Computed values

| Crystal | Space group | System | Functional | Result |
|---|---|---|---|---|
| SrCuS2 | P4/nmm | - | DFT (r2SCAN) | Cu quadrupolar coupling magnitude 39.1 MHz; maximum copper nuclear quadrupole resonance (NQR) frequency 19.5 MHz |
| Sr5CaSb4 | C2/m, No. 12 | - | r2SCAN+rVV10 | theoretical direct band gap with SOC 0.40 eV |
| Ta2WAl | P4/mmm, No. 123 | Zn substituting for Al, 1 in 8 | vdW-DF3-opt1 | mean density of states in a window of roughly ±0.4 eV centred on EF 0.591 states/eV per atom |
| Ba3ZnON2 (1 1 0) | P4/mmm, No. 123 | terminated by Ba3ZnON2 over Ba3ZnON2 | DFT (r2SCAN) | displacement of surface barium atoms away from the middle of the slab -0.05 Å; displacement of surface oxygen atoms away from the middle of the slab -0.32 Å; displacement of surface zinc atoms away from the middle of the slab 0.01 Å; displacement of surface nitrogen atoms away from the middle of the slab -0.11 Å |
| Fe3(BO3)2 | Pnnm, No. 58 | - | r2SCAN+U | energy above hull (E_hull) 5 meV per atom; density ρ 4.33 g cm⁻³ |
| TlAuThTe3 | Cmcm, No. 63 | - | r2SCAN + spin-orbit coupling | magnitude of the valence-band spin splitting 0.00 meV; VB spin-splitting coefficient α 0.00 eV Å; energy separation of the spin-split conduction bands 0.00 meV; spin-splitting parameter α of the conduction band 0.00 eV Å |
| PdSiS | Pca21, No. 29 | - | DFT (r2SCAN) | volume 16.4 A^3/atom |
| MnFeCoAl | F-43m | - | DFT (r2SCAN) | bulk modulus K 128 GPa |
| K2CuP | Cmcm, No. 63 | neutral P-on-Cu antisite, 32-atom cell, from the pure elements | SevenNet-0+D3(BJ) (machine-learned potential) | E_f 0.17 eV |
| CaLa2Bi2HfO4 | Amm2, No. 38 | - | DFT (r2SCAN) | smallest principal plasma frequency ħω_p 0.24 eV; second-largest principal plasma energy ħω_p as a fraction of the largest 1; solar absorption efficiency of a flat surface 52 %; T_vis (daylight, 10 nm thick film) 83 %; localized surface plasmon resonance quality factor −ε1/ε2 at 633 nm 0.00; R(633 nm) 31 % |
| CuIr2 | P-3m1, No. 164 | - | vdW-DF3-opt1 | mean density of states in a window of roughly ±0.2 eV centred on EF 0.748 states/eV per atom; average electron speed at the Fermi level 5.568 10⁵ m/s |
| Mg2Rh5P3 | Cmc21 | - | DFT (r2SCAN) | plasma frequency ωp 2.46 eV; vF,rms 3.36 ×10⁵ m/s; ρλ 28.3 ×10⁻¹⁶ Ω m²; smallest principal plasma frequency 1.24 eV; maximum plasma energy ħω_p 3.26 eV; figure of merit ρλ along the optimal transport axis 16.1 ×10⁻¹⁶ Ω m² |